Computed values

1. orthorhombic Mg2Se8Sn2Ti (P212121), (010) face: r2SCAN specific surface energy 0.2 J/m2